DFT results

Task: estimate the PET-OMAD-S (machine-learned potential) result for BeHf (space group Cmmm).
Answer: mean linear expansion coefficient α at 300 K 6.899 ×10⁻⁶ K⁻¹, Gruneisen gamma at 300 K 1.139, heat capacity Cp at 300 K 41.70 J/(mol K) and third-law entropy at 298.15 K 50.90 J/(mol K)

Q: What does PET-OMAD-S (machine-learned potential) give for B2 AlRu (at 3 gigapascals)?
A: The mean linear expansion coefficient α at 300 K is 7.860 ×10⁻⁶ K⁻¹, the Gruneisen gamma at 300 K is 1.818, the heat capacity Cp at 300 K is 44.68 J/(mol K) and the third-law entropy at 298.15 K is 50.04 J/(mol K).

Task: estimate the PET-OMAD-S (machine-learned potential) result for CsRbPdC2 (space group P3m1).
Answer: mean linear expansion coefficient α at 300 K 19.53 ×10⁻⁶ K⁻¹, Gruneisen gamma at 300 K 1.087, heat capacity Cp at 300 K 108.15 J/(mol K) and third-law entropy at 298.15 K 186.45 J/(mol K)

Q: What does PET-OMAD-S (machine-learned potential) give for Ge?
A: The mean linear expansion coefficient α at 300 K is 5.424 ×10⁻⁶ K⁻¹, the Gruneisen gamma at 300 K is 0.610, the heat capacity Cp at 300 K is 23.24 J/(mol K) and the third-law entropy at 298.15 K is 32.95 J/(mol K).
Experiment gives it a linear thermal expansion coefficient of 5.9 10⁻⁶/K (diamond), a Grüneisen parameter of 0.77 (298 K, heat capacity taken from Debye model, expansion and bulk modulus), a heat capacity of 22.5 J/(mol K) (historical 1886 measurement) and a standard entropy of 31.09 J/(mol K) (cubic, 298.15 K).